First-principles data

delafossite CuInO2 (R-3m) was studied in LDA, where its unit cell volume (hexagonal axes) equals 161.0 Å³ and its number of atoms in the cell equals 12.

Within OFR2, BaPb$_{2}$ (P6/mmm) is found to have a unit-cell volume of 113.3 Å³ and a number of atoms in the cell of 3.